r²SCAN+rVV10 run on amorphous Al57B43 oxide (remark: a learned potential made the glass) finished: density = 2.640 g/cm^3, Young's modulus E = 101.423 GPa, average number of nearest neighbors per cation = 3.946, average bond distance = 1.669 Å, formation energy per atom (E_form) = -2.905 eV/atom
r²SCAN with HSE06 band edges run on larnite (Ca2SiO4), Al dopant on a Si site finished: emission FWHM at 300 K for electron capture in charge state 0 = 0.82 eV